Calculated properties

compound & space group & method & remark & total magnetic moment [μB/formula unit] \\
\hline
Mn$_{15}$AlO$_{24}$ & No. 148 & r2SCAN+U & - & 60.0 \\
TcCCl7 & P21/c & r2SCAN+rVV10 & - & 0.00 \\
MgRhSn & No. 62 & PBEsol & - & 0.00 \\
Al$_2$(CN$_2$)$_3$ & No. 167 & r2SCAN+rVV10 & - & 0.00 \\
Fr$_3$WF$_7$ & No. 127 & r2SCAN+U & - & 2.00 \\
RuCo & P2/m & PW91 & another spin order may be lower & 1.00 \\
Y$_{11}$Ni$_4$Zn$_9$ & No. 65 & r2SCAN & - & 0.00 \\
Li$_2$Mg$_3$Al$_2$Te$_2$Se$_5$ & No. 164 & r2SCAN & - & 0.00 \\
Sr$_4$Cu$_2$O$_7$ & No. 14 & r2SCAN+U & - & 0.00 \\
V$_3$CAs & No. 63 & r2SCAN & - & 0.00 \\
BaMg$_2$In$_2$N$_4$ & No. 84 & r2SCAN & - & 0.00 \\
TaIrCo$_4$ & No. 216 & BLYP & - & 4.98 \\
SrFeO$_2$ & No. 63 & HSE06 & other calculations of this phase find no net moment & 4.0 \\
CaO2 & Pa-3 & r2SCAN & - & 0.00 \\
C14 Laves phase GdOs$_2$ & - & PBEsol & - & 6.89 \\
Pd$_4$Cu$_3$Al$_2$ & No. 139 & r2SCAN & - & 0.00 \\
MnFe$_2$IrO$_8$ & No. 12 & r2SCAN & - & 4.65 \\
LuAg$_2$FeO$_4$ & No. 12 & r2SCAN & another spin order may be lower & 5.00 \\
Ca(IO3)2 & P-3 & r2SCAN+rVV10 & - & 0.00 \\
Zn$_2$W$_3$O$_8$ & No. 166 & r2SCAN+U & - & 0.00 \\
RaLaCo$_2$O$_5$ & No. 12 & r2SCAN+U & the magnetic order is undecided & 1.00 \\
FeCoPdNi & No. 99 & HSE06 & another spin order may be lower & 6.21 \\
CsLiLu$_2$O$_4$ & No. 186 & r2SCAN & - & 0.00 \\
AlVWO$_6$ & No. 60 & r2SCAN+U & - & 0.00 \\
K$_4$NiF$_6$ & No. 167 & r2SCAN+U & - & 2.00 \\
YS$_2$ & No. 14 & r2SCANh & - & 0.00 \\
Ti$_4$AlC$_2$ & No. 63 & PBEsol & - & 0.00 \\
NaPb$_2$CrCl$_8$ & No. 10 & r2SCAN+U+rVV10 & - & 0.00 \\
Sc$_5$FeTe$_6$ & No. 162 & rev-vdW-DF2 & another spin order may be lower & 2.65 \\
Ag$_3$AuSb$_4$Te$_4$ & No. 7 & r2SCAN+rVV10 & - & 0.00 \\
FeNi$_5$O$_6$ & No. 12 & PBE & not the ground state; doubtful & 13.89 \\
Yb3Pd4Ge4 & Immm & PBE & - & 0.00 \\